Calculated properties

CaZrO3 [No. 62]
functional: r2SCAN+SOC
hole-band spin splitting: 0.00 meV
spin-splitting parameter α of the valence band: 0.00 eV Å
conduction-band spin splitting: 0.00 meV
CB spin-splitting coefficient α: 0.00 eV Å